DFT results

crystal & space group & method & result \\
\hline
BaSc3S4 & R-3m & r2SCAN & unit cell volume (hexagonal axes) 491.3 Å³; number of formula units Z 3 \\
InGaAl2P4 & R3m & GFN1-xTB (tight binding) & cell volume (hexagonal axes) 1088 Å³; number of formula units Z 6 \\
GaAl2BAs4 & P3m1 & PET-OMAD-S (machine-learned potential) & unit cell volume (8 atoms) 164.1 Å³ \\
PbVO3 & P4mm & r2SCANh & unit cell volume (Z = 1) 68.10 Å³ \\